At the r²SCAN level, CsLiO3V (space group Cmcm) (remark: another spin order may be lower) shows a total spin moment of 1.00 μB/formula unit.
According to r²SCAN, B4CoLi2MnO12V2 (space group P2) has a total spin moment of 0.00 μB/formula unit.
According to r²SCAN+rVV10, N24NaSi12TiW5 (space group Pm) has a total spin moment of 0.00 μB/formula unit.
According to HSE, Ag3Co (space group I4/mmm) (remark: not the ground state) has a total spin moment of 2.02 μB/formula unit.
At the r²SCAN level, Na4O7P2 (space group Cm) shows a total spin moment of 0.00 μB/formula unit.
According to r²SCAN, double perovskite La2O6TiZn has a total spin moment of 0.00 μB/formula unit.
At the r²SCAN level, MoOsB4 (space group Pmm2) shows a total spin moment of 0.00 μB/formula unit.
At the r²SCAN+rVV10 level, GeS2Se2Sr2 (space group Ama2) shows a total spin moment of 0.00 μB/formula unit.
At the GGA-PBEsol level, L12 Pt3V shows a total spin moment of 1.25 μB/formula unit.
At the r²SCAN+rVV10 level, AlO6Sb3 (space group Cmc2_1) shows a total spin moment of 0.00 μB/formula unit.
According to r²SCAN+U, O6PuTe2 (space group P2_1/c) has a total spin moment of 4.00 μB/formula unit.
At the r²SCAN+rVV10 level, FSe2Y (space group Imma) shows a total spin moment of 0.00 μB/formula unit.
According to vdW-DF2, CdF4Ni (space group Cmmm) (remark: other calculations of this phase find no net moment) has a total spin moment of 2.00 μB/formula unit.
According to r²SCAN+U+rVV10, Bi2FeNaO6 (space group R3) has a total spin moment of 0.00 μB/formula unit.
At the r²SCAN level, NiFe (space group R-3m) shows a total spin moment of 3.47 μB/formula unit.
According to r²SCAN, AlSi3 (space group Pmma) has a total spin moment of 0.00 μB/formula unit.
At the r²SCAN+rVV10 level, AsNOTh2 (space group I-4m2) shows a total spin moment of 0.00 μB/formula unit.
At the GGA-PBEsol level, FeLiO6Pb2 (space group C2/c) (remark: not the ground state) shows a total spin moment of 4.95 μB/formula unit.
At the r²SCAN level, TiPd3Si3 (space group Pm) shows a total spin moment of 0.00 μB/formula unit.
At the HSE06+D3 level, AgAu5I6 (space group C2/m) shows a total spin moment of 0.00 μB/formula unit.
At the r²SCAN level, CuF3H4N (space group Pna2_1) shows a total spin moment of 0.00 μB/formula unit.
According to PBEsol+D3, AlCsCuF6 (space group C2) (remark: another spin order may be lower) has a total spin moment of 1.00 μB/formula unit.
According to r²SCAN, Ba2Nb9O32Ta5W (space group P1) (remark: the magnetic order is undecided) has a total spin moment of 2.00 μB/formula unit.
According to PBE+U, CoMg2MnO5 (space group Ima2) has a total spin moment of 0.00 μB/formula unit.
According to GGA-PBEsol, DyCu2Al2 (space group I4/mmm) (remark: 4f moments left out) has a total spin moment of 0.00 μB/formula unit.
At the HSE level, RbNbSe2 (space group P63/mmc) shows a total spin moment of 0.00 μB/formula unit.
According to r²SCAN, Cu2IrO5 (space group Cmmm) (remark: the magnetic order is undecided) has a total spin moment of 0.00 μB/formula unit.
According to r²SCAN, MnSe8Zr4 (space group C2/m) has a total spin moment of 0.00 μB/formula unit.
At the r²SCAN level, IrLuO4 (space group Pnma) shows a total spin moment of 0.00 μB/formula unit.
According to r²SCAN+rVV10, I6Li2Th (space group P-31m) has a total spin moment of 0.00 μB/formula unit.
According to r²SCAN, Co2IrNi (space group Pmm2) (remark: another spin order may be lower) has a total spin moment of 5.10 μB/formula unit.
According to r²SCAN+rVV10, CaCoO2 (space group Cmmm) (remark: another spin order may be lower) has a total spin moment of 3.0 μB/formula unit.